DFT results

| crystal | symmetry | theory | formation energy relative to the convex hull [meV per atom] | cohesive energy Ec [eV atom⁻¹] | D(EF) [per eV per atom] | γ_band [mJ/(mol K²)] | density [g/cm3] | ΔEf with SOC [eV atom⁻¹] |
|---|---|---|---|---|---|---|---|---|
| TaNbMnB4 | #44 | DFT-r2SCAN | 24 | 6.75 | 0.24 | 3.99 | 9.08 | -0.700 |